{"formula": "potassium iron(III) pyrophosphate", "sg": "P21/c", "xc": "derived from the RPA on the spins' coupling (on r2SCAN+U's orbitals)", "RPA energy of the ferromagnetic state relative to the most stable antiparallel order [meV per magnetic atom]": 6}
{"formula": "alpha-cupric arsenate", "sg": "P21/c", "xc": "derived from the RPA on the spins' coupling (on r2SCAN+U's orbitals)", "RPA energy of the ferromagnetic state relative to the most stable antiparallel order [meV per magnetic atom]": 7}
{"formula": "AgMn2AlTe4", "sg": "I-42m", "xc": "derived from the RPA on the spins' coupling (on r2SCAN+U's orbitals)", "RPA energy of the ferromagnetic state relative to the most stable antiparallel order [meV per magnetic atom]": 32}